Simulation summary

La4FeGa (P-1) / r2SCAN / N_5d(EF) of La in states/(eV·La atom): 0.74 / N_4f(EF) of La in states/(eV·La atom): 0.097 / N_3d(EF) of Fe in states/(eV·Fe atom): 0.59 / N_4s(EF) of Ga in states/(eV·Ga atom): 0.030 / N_4p(EF) of Ga in states/(eV·Ga atom): 0.43
Y4Pd3Ag (Pmm2) / r2SCAN / N_4d(EF) of Y in states/(eV·Y atom): 0.86 / N_4d(EF) of Pd in states/(eV·Pd atom): 0.10 / N_4d(EF) of Ag in states/(eV·Ag atom): 0.039
Bi2In3Sr2 (C2/m) / r2SCAN+rVV10 / N_4d(EF) of Sr in states/(eV·Sr atom): 0.28 / N_5s(EF) of In in states/(eV·In atom): 0.12 / N_5p(EF) of In in states/(eV·In atom): 0.36 / N_6s(EF) of Bi in states/(eV·Bi atom): 0.045 / N_6p(EF) of Bi in states/(eV·Bi atom): 0.32
AlInTi6 (P-6m2) / r2SCAN / N_3d(EF) of Ti in states/(eV·Ti atom): 0.50 / N_5s(EF) of In in states/(eV·In atom): 0.005 / N_5p(EF) of In in states/(eV·In atom): 0.089 / N_3p(EF) of Al in states/(eV·Al atom): 0.096